DFT results

## La1 Ni1 Sn1 (Pnma, No. 62)
PBEsol results
cell volume (12 atoms): 258.0 Å³
volume per atom: 21.50 Å³

## F6 Hg1 Mg1 Zn1 (P-31c, No. 163)
r²SCAN results
cell volume V (18 atoms): 232.7 Å³

## Au2 Ga1 Mg1 (P63/mmc, No. 194)
PBEsol results
conventional cell volume: 142.8 Å³
number of formula units Z: 2

## ordered BiBr0.5Cl0.5 (C2/m, No. 12)
r²SCAN+rVV10 results
volume of the unit cell: 522.1 Å³
number of atoms in the cell: 16
volume per atom: 32.63 Å³

## NaInO2 (R-3m)
rVV10 results
unit cell volume (hexagonal axes): 154.4 Å³
number of formula units Z: 3
volume per atom: 12.87 Å³

## Ag1 Hf1 W1 (P4/nmm, No. 129)
PET-OMat-S (machine-learned potential) results
unit-cell volume (6 atoms): 108.8 Å³

## Hf1 Se6 Sn1 W1 (P-1, No. 2)
r²SCAN+rVV10 results
unit cell volume (Z = 4): 882.4 Å³
volume per atom: 24.51 Å³

## Ca1 Co1 Pt1 Si2 (I-4m2, No. 119)
HSE06 results
remark: doubtful
conventional cell volume (10 atoms): 167.0 Å³

## CaTaO2N (P212121)
HSE06+D3 results
cell volume V: 238.4 Å³
number of formula units Z: 4

## W5MoSi2 (P-4m2)
PBEsol results
unit cell volume (8 atoms): 117.2 Å³

## B2 Ce1 Re1 (Pnma, No. 62)
r²SCAN results
unit cell volume: 208.6 Å³
number of atoms in the cell: 16

## Cr1 Ga4 (Immm, No. 71)
PBEsol results
remark: not the ground state
volume of the conventional unit cell (Z = 2): 168.4 Å³
volume per atom: 16.84 Å³

## Hf3Ti2Zn (Cmmm)
r²SCAN results
volume of the conventional unit cell: 231.0 Å³
number of formula units Z: 2

## Co2 Mn1 (P-3m1, No. 164)
MEAM (force field) results
unit-cell volume: 34.05 Å³
number of formula units Z: 1

## Al1 Zn2 Zr1 (Amm2, No. 38)
BEEF-vdW results
cell volume (8 atoms): 140.4 Å³

## trigonal selenium (P3221, No. 154)
r²SCAN+D3(BJ) results
conventional cell volume: 81.04 Å³
number of atoms in the cell: 3